First-principles data

Q: What does PBEsol+DMFT give for HfTiRhCu3 in P4mm (cell parameters taken from HfTiRhAu3)?
A: The electronic heat capacity coefficient γ is 22.878 mJ/(mol K²).